First-principles data

| Formula | Symmetry | Functional | Result |
|---|---|---|---|
| YZrPt6 | P4/mmm | PBEsol | volume of the unit cell 130.8 Å³; number of formula units Z 1 |
| Ga2PSb | No. 31 | PBEsol | volume of the unit cell 191.5 Å³; number of formula units Z 2 |
| SnGe5 | Cm | PBEsol | volume of the unit cell (Z = 2) 297.5 Å³ |
| AgAlCuTi | No. 99 | PET-OMAD-S (machine-learned potential) | volume of the unit cell 58.73 Å³; number of atoms in the cell 4; volume per atom 14.68 Å³ |
| ordered Cd0.5Hg0.5Te | No. 26 | HSE06 | volume of the unit cell 283.0 Å³; number of atoms in the cell 8 |
| Ca2Ni2Zn | No. 71 | r2SCAN | volume of the unit cell 189.1 Å³; number of atoms in the cell 10 |
| B3Be3F4NaO9Sr3 | No. 160 | r2SCAN | volume of the unit cell (hexagonal axes) 800.4 Å³; number of atoms in the cell 69; volume per atom 11.60 Å³ |
| silica | No. 198 | BKS (force field) | volume of the unit cell (Z = 8) 337.4 Å³ |
| VAs2 | C2/m | PBEsol | volume of the unit cell (Z = 4) 187.4 Å³; volume per atom 15.62 Å³ |
| AlAs4In4P | No. 8 | SevenNet-l3i5+D3(BJ) (machine-learned potential) | volume of the unit cell 533.9 Å³; number of formula units Z 2; volume per atom 26.69 Å³ |
| GaTa | No. 123 | r2SCAN | volume of the unit cell 32.58 Å³; number of atoms in the cell 2 |
| titanium disulfide | No. 166 | r2SCAN+D3(BJ) | volume of the unit cell (hexagonal axes, 9 atoms) 187.4 Å³; volume per atom 20.82 Å³ |
| Co2PbZr2 | No. 127 | r2SCAN | volume of the unit cell 179.3 Å³; number of formula units Z 2 |
| Cu5GaTe4 | No. 121 | r2SCAN+rVV10 | volume of the unit cell 444.4 Å³; number of formula units Z 2 |
| GaPdSc | No. 194 | r2SCAN | volume of the unit cell (6 atoms) 102.7 Å³ |
| nitryl chloride | No. 36 | r2SCAN+D4 | volume of the unit cell 285.0 Å³; number of formula units Z 4 |